* TaNb2Ir (space group P42/mmc): DFT (r2SCAN) tantalum 5d occupation number per atom 3.9, tantalum 5d band centre (filled states only, Fermi level at zero) -2.53 eV, niobium 4d occupation number per atom 4.2, niobium 4d band centre (filled states only, Fermi level at zero) -2.52 eV, iridium 5d occupation number per atom 7.8, iridium 5d band centre (filled states only, Fermi level at zero) -3.65 eV
* Sc3Zr2In (space group Pmc21): DFT (r2SCAN) scandium 3d occupation number per atom 1.8, scandium 3d band centre (filled states only, Fermi level at zero) -1.05 eV, zirconium 4d occupation number per atom 3.2, zirconium 4d band centre (filled states only, Fermi level at zero) -1.12 eV, indium 5s occupation number per atom 1.2, indium 5s band centre (filled states only, Fermi level at zero) -5.73 eV
* C₂₄H₄₆Cl₂P₂Pt (space group P1̄): r2SCAN+rVV10 platinum 5d occupation number per atom 8.8, barycentre of the filled part of the Pt 5d band referenced to the valence band edge Ev -1.81 eV, carbon 2p occupation number per atom 3.3, phosphorus 3p occupation number per atom 2.9, hydrogen 1s occupation number per atom 0.7, barycentre of the filled part of the H 1s band referenced to the valence band edge Ev -4.87 eV
* Bi₂HfF₁₁ (space group Ibam): DFT (r2SCAN) fluorine 2p occupation number per atom 5.6, fluorine 2p band centre (filled states only, Fermi level at zero) -2.96 eV
* La₄Ge₃ (space group I4̄3d): DFT (r2SCAN) lanthanum 5d occupation number per atom 2.0, lanthanum 5d band centre (filled states only, Fermi level at zero) -1.88 eV, lanthanum 4f occupation number per atom 0.1, lanthanum 4f band centre (filled states only, Fermi level at zero) -1.15 eV, germanium 4s occupation number per atom 1.4, germanium 4s band centre (filled states only, Fermi level at zero) -7.63 eV
* FeNi₅ (space group C2/m): DFT (r2SCAN) iron 3d occupation number per atom 6.6, iron 3d band centre (filled states only, Fermi level at zero) -3.37 eV, nickel 3d occupation number per atom 8.8, nickel 3d band centre (filled states only, Fermi level at zero) -2.34 eV
* Sr₃MgIn₂ (space group P4/mmm): DFT (r2SCAN) indium 5s occupation number per atom 1.7, indium 5s band centre (filled states only, Fermi level at zero) -5.15 eV, indium 5p occupation number per atom 2.8, indium 5p band centre (filled states only, Fermi level at zero) -1.18 eV
* VNi5Ga4 (space group P4/mmm): DFT (r2SCAN) vanadium 3d occupation number per atom 3.9, vanadium 3d band centre (filled states only, Fermi level at zero) -2.10 eV, nickel 3d occupation number per atom 8.9, nickel 3d band centre (filled states only, Fermi level at zero) -2.31 eV, gallium 4s occupation number per atom 1.1, gallium 4s band centre (filled states only, Fermi level at zero) -7.90 eV
* C₈H₆F₃IO₆S (space group P1̄): r2SCAN+rVV10 sulfur 3p occupation number per atom 1.4, barycentre of the filled part of the S 3p band referenced to the valence band edge Ev -6.06 eV, iodine 5p occupation number per atom 3.7, barycentre of the filled part of the I 5p band referenced to the valence band edge Ev -3.08 eV, fluorine 2p occupation number per atom 5.1, barycentre of the filled part of the F 2p band referenced to the valence band edge Ev -5.62 eV
* ScCoBC (space group P4/nmm): DFT (r2SCAN) scandium 3d occupation number per atom 1.7, scandium 3d band centre (filled states only, Fermi level at zero) -2.87 eV, cobalt 3d occupation number per atom 7.7, cobalt 3d band centre (filled states only, Fermi level at zero) -2.61 eV, boron 2p occupation number per atom 2.6, carbon 2p occupation number per atom 3.4
* TlZnSnBr5 (space group C2/c): r2SCAN+rVV10 thallium 6s occupation number per atom 2.0, barycentre of the filled part of the Tl 6s band referenced to the valence band edge Ev -4.12 eV, thallium 6p occupation number per atom 0.8, zinc 3d occupation number per atom 10, barycentre of the filled part of the Zn 3d band referenced to the valence band edge Ev -6.58 eV, tin 5s occupation number per atom 2.0
* EuAuIn (space group Pnma): DFT (r2SCAN) europium 5d occupation number per atom 1.6, europium 5d band centre (filled states only, Fermi level at zero) -2.91 eV, europium 4f occupation number per atom 6.9, europium 4f band centre (filled states only, Fermi level at zero) -0.38 eV, gold 5d occupation number per atom 9.6, gold 5d band centre (filled states only, Fermi level at zero) -4.90 eV
* ScAgZn4 (space group F-43m): DFT (r2SCAN) scandium 3d occupation number per atom 2.2, scandium 3d band centre (filled states only, Fermi level at zero) -2.08 eV, silver 4d occupation number per atom 9.8, silver 4d band centre (filled states only, Fermi level at zero) -5.29 eV, zinc 3d occupation number per atom 10, zinc 3d band centre (filled states only, Fermi level at zero) -7.95 eV
* Pb4Fe3O8Cl (space group P4/mmm): r2SCAN+U oxygen 2p occupation number per atom 5.1, barycentre of the filled part of the O 2p band referenced to the valence band edge Ev -2.73 eV, chlorine 3p occupation number per atom 5.5, barycentre of the filled part of the Cl 3p band referenced to the valence band edge Ev -2.15 eV
* La5In2Ge (space group Pbam): DFT (r2SCAN) indium 5p occupation number per atom 2.2, indium 5p band centre (filled states only, Fermi level at zero) -1.15 eV, germanium 4s occupation number per atom 1.3, germanium 4s band centre (filled states only, Fermi level at zero) -8.05 eV, germanium 4p occupation number per atom 2.8, germanium 4p band centre (filled states only, Fermi level at zero) -1.97 eV
* Ni₃ZnSi₂ (space group P1): DFT (r2SCAN) nickel 3d occupation number per atom 9.0, nickel 3d band centre (filled states only, Fermi level at zero) -2.76 eV, zinc 3d occupation number per atom 9.9, zinc 3d band centre (filled states only, Fermi level at zero) -7.93 eV, silicon 3p occupation number per atom 3.1, silicon 3p band centre (filled states only, Fermi level at zero) -5.33 eV